Calculated properties

Calculations on Cu₂F₈TlZr [C2/m, no. 12] with r²SCAN+U yield a Drude plasma frequency of 0.25 eV, a Fermi-surface rms average of v_F of 0.41 ×10⁵ m/s, a ρ_0 × λ of 357 ×10⁻¹⁶ Ω m², a minimum plasma frequency of 0.17 eV, a ħω_p (max) of 0.33 eV and a resistivity × MFP along the best axis of 221 ×10⁻¹⁶ Ω m².
Calculations on YRhPd2Ga4 [R-3m] with r2SCAN meta-GGA yield a Drude plasma frequency of 4.66 eV, a Fermi-surface rms average of v_F of 6.21 ×10⁵ m/s, a ρ_0 × λ of 14.8 ×10⁻¹⁶ Ω m², a minimum plasma frequency of 2.98 eV, a ħω_p (max) of 5.30 eV and a resistivity × MFP along the best axis of 11.8 ×10⁻¹⁶ Ω m².
Calculations on Fe₂MoV₃ [Cmmm, no. 65] with r2SCAN meta-GGA yield a Drude plasma frequency of 4.03 eV, a Fermi-surface rms average of v_F of 3.42 ×10⁵ m/s, a ρ_0 × λ of 11.8 ×10⁻¹⁶ Ω m², a minimum plasma frequency of 3.90 eV, a ħω_p (max) of 4.17 eV and a resistivity × MFP along the best axis of 11.1 ×10⁻¹⁶ Ω m².
Calculations on HfZrRhCu [Amm2] with r2SCAN meta-GGA yield a Drude plasma frequency of 3.10 eV, a Fermi-surface rms average of v_F of 2.76 ×10⁵ m/s, a ρ_0 × λ of 15.8 ×10⁻¹⁶ Ω m², a minimum plasma frequency of 2.97 eV, a ħω_p (max) of 3.27 eV and a resistivity × MFP along the best axis of 14.6 ×10⁻¹⁶ Ω m².
With r2SCAN meta-GGA, we obtain for Ag₃Mg₆Zn [P2₁/m, no. 11] a Drude plasma frequency of 6.41 eV, a Fermi-surface rms average of v_F of 10.5 ×10⁵ m/s, a ρ_0 × λ of 13.2 ×10⁻¹⁶ Ω m², a minimum plasma frequency of 5.94 eV, a ħω_p (max) of 6.86 eV and a resistivity × MFP along the best axis of 11.6 ×10⁻¹⁶ Ω m².
With r2SCAN meta-GGA, we obtain for GaMn [I4/mmm, no. 139] a Drude plasma frequency of 4.70 eV, a Fermi-surface rms average of v_F of 4.55 ×10⁵ m/s, a ρ_0 × λ of 10.9 ×10⁻¹⁶ Ω m², a minimum plasma frequency of 3.52 eV, a ħω_p (max) of 5.19 eV and a resistivity × MFP along the best axis of 9.04 ×10⁻¹⁶ Ω m².
Calculations on AgLa₄Ni [P2₁/m, no. 11] with r2SCAN meta-GGA yield a Drude plasma frequency of 1.98 eV, a Fermi-surface rms average of v_F of 2.42 ×10⁵ m/s, a ρ_0 × λ of 31.9 ×10⁻¹⁶ Ω m², a minimum plasma frequency of 1.88 eV, a ħω_p (max) of 2.07 eV and a resistivity × MFP along the best axis of 28.7 ×10⁻¹⁶ Ω m².
Calculations on Al₂Ni₃V [P4/mmm, no. 123] with r2SCAN meta-GGA yield a Drude plasma frequency of 3.53 eV, a Fermi-surface rms average of v_F of 3.34 ×10⁵ m/s, a ρ_0 × λ of 14.4 ×10⁻¹⁶ Ω m², a minimum plasma frequency of 2.47 eV, a ħω_p (max) of 3.96 eV and a resistivity × MFP along the best axis of 11.6 ×10⁻¹⁶ Ω m².